Crystal & Space group & System & observed & Method & Result \\
\hline
TlNO3 & R3m, no. 160 & - & TlNO3 (orthorhombic, Pnma): refractive index 1.817 (at 589 nm) & GGA-PBEsol & wavenumber of the lowest-lying optical phonon at the Brillouin zone centre (negative if imaginary) 77.20 cm^-1; one-third of the trace of the high-frequency dielectric tensor 3.264; directionally averaged long-wavelength refractive index 1.807; extraordinary minus ordinary refractive index -0.321 \\
BaLaPd4In2 & P-6m2, no. 187 & - & - & r2SCAN meta-GGA & ħω_p (intraband, unscreened) 4.54 eV; lowest bare plasma energy over all polarisations 2.60 eV; lowest-energy plasmon 9.63 eV; plasmonic figure of merit −ε′/ε″ at 633 nm 0.21; solar absorptivity of the opaque material 40 %; visible light transmission (VLT) through a 10 nm film 44 % \\
RbCdP & P-6m2 & - & - & GGA-PBEsol & wavenumber of the lowest-lying optical phonon at the Brillouin zone centre (negative if imaginary) 68.66 cm^-1 \\
Li2HgGeF8 & C2/m, no. 12 & - & - & r2SCAN shifted to the HSE06 gap & refractive index extrapolated to infinite wavelength 1.51; electronic dielectric constant 2.27; index of refraction at 589 nm 1.52; long-wavelength Δn 0.081; birefringence value (Δn) at λ = 589 nm 0.088; constringence 65 \\
Y2MnIr4Si3 & P-4m2, no. 115 & - & - & r2SCAN meta-GGA & density of electronic states at εF 0.45 per eV per atom \\
LiBa4IrW2O12 & P4/mmm & - & - & r2SCAN+U & static dielectric constant κ 24 \\
TiPd4Au3 & I4/mmm, no. 139 & - & - & GGA-PBEsol & electronic density of states near the Fermi level (within about 0.4 eV) 0.531 states/eV per atom \\
Sn5PSe4 & I4/mmm, no. 139 & - & - & r2SCAN+rVV10 & Im ε_inter at ħω = 0.5 eV 22; Im ε_inter at ħω = 0.75 eV 22; Im ε_inter at ħω = 1 eV 16; Im ε_inter at ħω = 1.25 eV 19; Im ε_inter at ħω = 1.5 eV 25; Im ε_inter at ħω = 2 eV 42 \\
CuFeAlO4 & P4122 & at 300 K & - & r2SCAN+U & upper cut-off frequency enclosing 50% of the integrated spectral thermal conductivity κ(ω) 54 cm^-1; upper cut-off frequency enclosing 90% of the integrated spectral thermal conductivity κ(ω) 194 cm^-1 \\
Au4SnSb & F-43m, no. 216 & - & - & r2SCAN meta-GGA & D(EF) with spin-orbit interaction 0.30 per eV per atom \\
SbP4O12 & C2/c, no. 15 & - & - & r2SCAN meta-GGA & density of electronic states at εF 0.15 per eV per atom \\
CoIrZnGe & F-43m, no. 216 & - & - & r2SCAN meta-GGA & intensity reflection coefficient at 450 nm 48 %; intensity reflection coefficient at 550 nm 56 %; intensity reflection coefficient at 633 nm 60 %; intensity reflection coefficient at 650 nm 59 % \\
ZrTi2Ni3PdAs4 & Pm, no. 6 & - & - & r2SCAN meta-GGA & formation enthalpy -0.8 eV atom⁻¹ \\
Tl2Pt5S6 & P21/c, no. 14 & - & - & r2SCAN meta-GGA & modulus of elasticity in shear 23.4 GPa; Young's modulus of elasticity 63.4 GPa; Poisson's ratio 0.35; calculated density 9.58 g/cc; bulk modulus of elasticity 71.0 GPa; universal anisotropy index (5G_V/GR + KV/KR − 6) 1.6 \\
ordered Sr0.5Ca0.5I2 & P2/m, no. 10 & - & - & r2SCAN+rVV10 & valence-band density-of-states effective mass 1.1 m_0; Nv at room temperature 3.1e+19 cm⁻³; energy spacing of the two uppermost valence bands 0.20 eV \\
ZnBe2Te3 & Imm2, no. 44 & - & - & r2SCAN+rVV10 & formation enthalpy -0.5 eV atom⁻¹ \\